Computed values

amorphous SrTiO3, In on Sr's site by HSE06 hybrid DFT (remark: this method failed its lab check; a learned potential made the glass) -> standard deviation over sites of the transition level above valence band (+1/0) 0.31 eV, standard deviation over sites of the transition level above valence band (0/-1) 0.42 eV, standard deviation over sites of the transition level above valence band (+1/-1) 0.36 eV
Ba3Sr9Bi4Br12 (Pmmm) by HSE06 hybrid DFT -> net magnetic moment 0.00 μB/atom
amorphous Si0.7Al0.3O0.74N0.74 on monolayer MoS2 by r2SCAN with hybrid band edges (remark: a learned potential made the glass; this method failed its lab check) -> electron barrier 2.565 eV
amorphous Al0.5Si0.39Mg0.11O1.64 by r2SCAN+rVV10 (remark: a learned potential made the glass) -> density 2.80 g/cm³
ordered MgGe0.5Si0.5N2 (Pmn2_1) by r2SCAN meta-GGA -> bulk modulus 174 GPa
Fm-3m ThN(100) on Pnma Ca2Sn(001) by r2SCAN+rVV10 (remark: this method failed a lab check: work of separation) -> work of separation 1.04 J/m²
cesium rubidium copper bromide (Cs2RbCu2Br6) (C2/m) by HSE06 hybrid DFT -> theoretical band gap 0.00 eV
CuGaAl2O5 (C2/m) by r2SCAN meta-GGA -> formation energy -2.45 eV/atom
zinc scandium aluminum sulfide (ZnScAlS4) (Imma) by r2SCAN shifted to the HSE06 gap -> theoretical onset above band gap 0.58 eV, onset of direct absorption at 10 per μm 3.53 eV, direct absorption at 589 nm 0.00 per μm, efficiency of an ideal solar cell 0.5 μm thick by direct absorption 9.3 %
hafnium manganese silicide (HfMn2Si2) (I4/mmm) by r2SCAN meta-GGA -> plasma frequency 4.31 eV, rms Fermi velocity 5.11 ×10⁵ m/s, resistivity times mean free path 14.8 ×10⁻¹⁶ Ω m², lowest plasma frequency 3.84 eV, highest plasma frequency 5.12 eV, resistivity times mean free path along best axis 11.9 ×10⁻¹⁶ Ω m²
Cd(C4H3N2Cl)2(SCN)2 (P-1), holes by HSE06 + spin-orbit coupling (remark: The holes are so heavy that they may hop rather than move in bands, which the calculation assumes) -> highest power factor over relaxation time (300 K) 8.3 ×10¹⁰ W/(m K² s), highest power factor over relaxation time (600 K) 6.8 ×10¹⁰ W/(m K² s), highest power factor over relaxation time (900 K) 5.9 ×10¹⁰ W/(m K² s)
Pd8Si2Bi (C2/m) by r2SCAN meta-GGA -> volume 15.7 Å³/atom
strontium palladium zinc silicide (Sr2PdZn4Si3) (P-4m2) by r2SCAN meta-GGA -> interband ε2 (0.5 eV) 34, interband ε2 (0.75 eV) 17, interband ε2 (1 eV) 20, interband ε2 (1.25 eV) 18, interband ε2 (1.5 eV) 12, interband ε2 (2 eV) 19
strontium copper uranium sulfide (Sr2Cu2US5) (C2/m), calculated at 300 K by r2SCAN meta-GGA -> frequency below which heat is carried in 100 nm grains (50%) 49 cm-1, frequency below which heat is carried in 100 nm grains (90%) 115 cm-1
intermetallic BaSrCu (Pm) by r2SCAN+rVV10 -> resistivity times mean free path along worst axis 65.0 ×10⁻¹⁶ Ω m², spin polarisation of current 20 %
Ba2NiPt6Si (R-3m) by r2SCAN meta-GGA -> interband ε2 (0.5 eV) 40, interband ε2 (0.75 eV) 24, interband ε2 (1 eV) 23, interband ε2 (1.25 eV) 27, interband ε2 (1.5 eV) 30, interband ε2 (2 eV) 18